| Compound | Method | Remark | Magnetic moment per formula unit [μB] |
|---|---|---|---|
| full-Heusler Co$_2$GaHf | WC | other calculations of this phase find no net moment | 0.99 |